Simulation summary

formula, space group, case, method, result
Th2RuSe, R-3m, 99Ru Mössbauer spectroscopy, r²SCAN+rVV10, ruthenium isomer shift referenced to metallic ruthenium 0.65 mm/s; eQV_zz(Ru) -0.57 mm/s; electric field gradient Vzz at Ru -7.32 ×10²¹ V/m²; EFG asymmetry (Ru) 0.00
Mn2RuN, R3m, 99Ru Mössbauer spectroscopy, r2SCAN, ruthenium isomer shift referenced to metallic ruthenium -0.06 mm/s; eQV_zz(Ru) 0.25 mm/s; electric field gradient Vzz at Ru 3.20 ×10²¹ V/m²; EFG asymmetry (Ru) 0.85
Ti2RuIr, Fm-3m, 99Ru Mössbauer spectroscopy, r2SCAN, ruthenium isomer shift referenced to metallic ruthenium -0.10 mm/s; eQV_zz(Ru) 0.00 mm/s
CaRuP, P4/nmm, 99Ru Mössbauer spectrum, r2SCAN, ruthenium isomer shift referenced to metallic ruthenium -0.43 mm/s; eQV_zz(Ru) 0.27 mm/s; electric field gradient Vzz at Ru 3.48 ×10²¹ V/m²; EFG asymmetry (Ru) 0.00
Th2RuIr3Si4, P-4m2, 99Ru Mössbauer spectroscopy, r2SCAN, ruthenium isomer shift referenced to metallic ruthenium -0.31 mm/s; eQV_zz(Ru) 0.29 mm/s; electric field gradient Vzz at Ru 3.78 ×10²¹ V/m²; EFG asymmetry (Ru) 0.00
C13H20Cl2N2Ru, Cc, 99Ru Mössbauer spectroscopy, r²SCAN+rVV10, ruthenium isomer shift referenced to metallic ruthenium -0.58 mm/s; eQV_zz(Ru) 0.46 mm/s; electric field gradient Vzz at Ru 5.93 ×10²¹ V/m²; EFG asymmetry (Ru) 0.77